Calculated properties

Crystal; Functional; Remark; Result
Co(0001)/GaSe monolayer contact; r²SCAN+rVV10 with HSE06 band edges; this method failed a lab check: a barrier's change between two contacts, against spectra; "n-type Schottky barrier 0.713 eV; p-type Schottky barrier 2.275 eV"
a-Ga₀.₆In₀.₄O₁.₅ on GaN; r²SCAN with hybrid band edges; "a learned potential made the glass; this method failed a lab check: barrier for electrons"; conduction band offset (Ga₀.₆In₀.₄O₁.₅ minus GaN) -0.774 eV
IrSn on InP(110); r²SCAN with HSE06 band edges; this method failed its lab check; "n-type Schottky barrier 0.49 eV; p-type Schottky barrier 0.84 eV"
a-Y₀.₉Si₀.₁O₁.₃₃N₀.₁₅ on GaN; r²SCAN with hybrid band edges; "a learned potential made the glass; this method failed a lab check: barrier for electrons"; conduction band offset (Y₀.₉Si₀.₁O₁.₃₃N₀.₁₅ minus GaN) 1.525 eV
C15 ScNi₂(111) on tetragonal LaCuOSe(101); r²SCAN+rVV10 with HSE06 band edges; this method failed a lab check: a barrier's change between two metals on one substrate; "n-type Schottky barrier 1.51 eV; p-type Schottky barrier 1.12 eV"
P63/mmc Sr(0001) on P-3m1 Nd2O3(0001); r²SCAN+rVV10 with HSE06 band edges; "this method failed a lab check: a barrier's change between two metals on one substrate; 4f levels left out"; "n-type Schottky barrier 0.92 eV; p-type Schottky barrier 4.36 eV"
cubic ZrRu(100) on cubic Tl₂PtCl₆(100); r²SCAN+rVV10 with HSE06 band edges; this method failed a lab check: a barrier's change between two metals on one substrate; "n-type Schottky barrier 0.56 eV; p-type Schottky barrier 2.00 eV"
film of K on GaP(110); r²SCAN with HSE06 band edges; "this method failed a lab check: a barrier's change between two contacts on one III–V crystal; this method failed a lab check: a barrier's change between two nitrides or other such compounds on Si or Ge"; "n-type Schottky barrier 1.26 eV; p-type Schottky barrier 0.98 eV"